{"formula": "magnesium telluride (MgTe)", "sg": "P42/mnm, No. 136", "xc": "DFT (r2SCAN)", "unit-cell volume [Å³]": 281.9, "number of formula units Z": 4, "volume per atom [Å³]": 35.23}
{"formula": "lithium oxybromide antiperovskite", "xc": "SevenNet-0 (machine-learned potential)", "unit-cell volume [Å³]": 63.84, "number of formula units Z": 1}